{"compound": "hexagonal Sn2In3CoSc3", "space_group": "P-62m", "method": "r²SCAN", "mean Bader basin volume (Sc) [Å³]": 13.1, "mean Bader basin volume (Co) [Å³]": 18.0, "mean Bader basin volume (In) [Å³]": 23.3, "mean Bader basin volume (Sn) [Å³]": 33.2}
{"compound": "Ta(111)–1L-MoSe2 interface", "method": "r²SCAN+rVV10", "unrelaxed work of separation [J/m²]": 1.87, "spacing [Å]": 2.04, "work function of the contact [eV]": 3.71, "change of vacuum level on adding the sheet [eV]": 0.746}
{"compound": "RbEuBr3", "space_group": "I4/mcm", "method": "r²SCAN+rVV10", "electron density of states mass [m_e]": 0.23, "effective density of conduction states at 300 K [per cm³]": 2.8e+18, "distance to the next conduction band of its spin [eV]": 0.44, "distance to the conduction bottom of the other spin [eV]": 0.10, "hole mass [m_e]": 19, "hole density of states mass [m_e]": 15}
{"compound": "orthorhombic Ni3LiGe", "space_group": "Cmcm", "method": "r²SCAN", "interband ε2 (3 eV)": 10, "interband ε2 (5 eV)": 8.3}